Calculated properties

formula	symmetry	functional	remark	result
tetragonal yttrium orthoaluminate (YAlO3)	I4/mcm	SevenNet-l3i5 (machine-learned potential)	-	unit cell volume (20 atoms) 206.9 Å³
InAl3N2As2	P3m1	HSE12	-	volume of the unit cell 137.9 Å³; number of formula units Z 1
tetragonal Nb4Fe2NiPtSn4	I-4	DFT-PBEsol	-	unit-cell volume 430.6 Å³; number of formula units Z 2
tetragonal V4ZnSi3	I4/mcm	DFT-r2SCAN	-	cell volume (Z = 4) 418.9 Å³
tetragonal V4NiZn	P4/mmm	DFT-r2SCAN	-	unit cell volume (6 atoms) 76.57 Å³
tetragonal Ti5Nb4Al	P4/mmm	DFT-PBEsol	-	cell volume (10 atoms) 166.5 Å³; volume per atom 16.65 Å³
orthorhombic Cd2ZnS3	Imm2	DFT (LDA)	-	unit cell volume (12 atoms) 268.0 Å³; volume per atom 22.33 Å³
cubic CeY3Ag8In4	Pm-3m	PET-OMat-S (machine-learned potential)	-	conventional cell volume (Z = 1) 348.1 Å³
cubic ZrTiRh2	Fm-3m	DFT-r2SCAN	-	volume of the unit cell 260.6 Å³; number of atoms in the cell 16; volume per atom 16.29 Å³
cubic Si4GeC3	P-43m	PET-OMAD-S (machine-learned potential)	-	unit cell volume 101.2 Å³; number of formula units Z 1
monoclinic NbV5N3	Cm	DFT-PBEsol	-	unit cell volume 192.5 Å³; number of atoms in the cell 18
trigonal PbGe2O6	P-31m	r2SCAN+rVV10	-	cell volume (9 atoms) 96.30 Å³
HgF	I4/mmm	r2SCAN+rVV10	-	conventional cell volume (8 atoms) 142.2 Å³; volume per atom 17.77 Å³
tetragonal MnCrAsO6	P42nm	r2SCAN+U	-	unit cell volume (18 atoms) 169.2 Å³
trigonal BaCaAsP	P3m1	MACE-MPA-0 (machine-learned potential)	-	cell volume V 119.9 Å³; number of atoms in the cell 4
Zn2SSe	Cm	Stillinger-Weber (force field)	-	volume of the conventional unit cell 343.2 Å³; number of formula units Z 4
trigonal In2B4PSb5	P3m1	DFT-PBEsol	-	volume of the unit cell 252.5 Å³; number of formula units Z 1
Hf3Co2Pd13Sn2	C2/m	DFT-PBEsol	-	unit cell volume (40 atoms) 607.6 Å³
monoclinic Sn2Pb2HgTe5	Cm	PET-OMat-S (machine-learned potential)	-	volume of the conventional unit cell 664.9 Å³; number of atoms in the cell 20
rocksalt gallium telluride	Fm-3m	DFT-r2SCAN	-	cell volume V (Z = 4) 201.3 Å³
hexagonal barium oxide (BaO)	P63mc	rigid-ion Morse (force field)	doubtful: it relaxed to a cell whose proportions differ from the given one's by over 8%	volume of the conventional unit cell (Z = 4) 196.3 Å³
GaAl2B2N5	R3m	PET-OMat-S (machine-learned potential)	-	volume of the unit cell (hexagonal axes, 30 atoms) 270.0 Å³; volume per atom 8.999 Å³
D019 WIr3	P63/mmc	HSEsol	-	conventional cell volume (Z = 2) 112.1 Å³
tetragonal TiMn4Ga2Sn	I4/mmm	r2SCAN+rVV10	-	unit cell volume 244.8 Å³; number of formula units Z 2; volume per atom 15.30 Å³
trigonal Sn4S3Se4Te	P3m1	rev-vdW-DF2	-	conventional cell volume 297.8 Å³; number of atoms in the cell 12
monoclinic Li6ZnSi3Te2Se8	C2	r2SCAN+rVV10	-	volume of the conventional unit cell 942.8 Å³; number of atoms in the cell 40
monoclinic Ti5WC3	Cm	DFT-PBEsol	-	cell volume V 227.6 Å³; number of atoms in the cell 18
orthorhombic Sr3SnF2	Cmcm	r2SCAN+rVV10	-	volume of the unit cell (24 atoms) 654.7 Å³; volume per atom 27.28 Å³
monoclinic silver zinc phosphate (AgZnPO4)	P21/c	DFT-r2SCAN	-	conventional cell volume 392.8 Å³; number of formula units Z 4
orthorhombic rhodium oxyhydroxide (RhO(OH))	Pmn21	DFT-r2SCAN	-	unit cell volume 65.92 Å³; number of atoms in the cell 8
cubic MnRu3Ga4	Im-3m	DFT-r2SCAN	-	unit cell volume (16 atoms) 217.4 Å³
trigonal PbAg2Se2	P-3m1	DFT-r2SCAN	-	cell volume 123.2 Å³; number of atoms in the cell 5; volume per atom 24.64 Å³